DFT results

With r2SCAN+U, we obtain for NiMn<sub>2</sub>MoO<sub>6</sub> (R3) a conventional cell volume (hexagonal axes) of 330.0 Å³ and a number of atoms in the cell of 30.

With PET-MAD-S 1.6 (machine-learned potential), we obtain for Ta3Ti2W3 (Immm) a conventional cell volume (Z = 2) of 271.3 Å³ and a volume per atom of 16.95 Å³.

Calculations on Hf<sub>3</sub>Ni<sub>4</sub>Sb<sub>4</sub> (I-42m) with DFT (r2SCAN) yield a conventional cell volume (22 atoms) of 435.4 Å³.

Calculations on ZrAgPdAu (Pmmm) with DFT (r2SCAN) yield a conventional cell volume (4 atoms) of 71.93 Å³.

With r2SCAN+rVV10, we obtain for Ba<sub>2</sub>Cu<sub>2</sub>HfS<sub>5</sub> (C2/m) a conventional cell volume of 436.7 Å³ and a number of formula units Z of 2.

Calculations on Cr<sub>3</sub>Os (Pm-3n) with PET-OMAD-S (machine-learned potential) yield a conventional cell volume (Z = 2) of 96.72 Å³.

With DFT (LDA), we obtain for Sc<sub>6</sub>Nb<sub>2</sub>C<sub>5</sub> (R-3m) a conventional cell volume (hexagonal axes, Z = 3) of 564.3 Å³.

With DFT (r2SCAN), we obtain for LaGd5IrSe2 (Amm2) a conventional cell volume of 471.7 Å³ and a number of atoms in the cell of 18.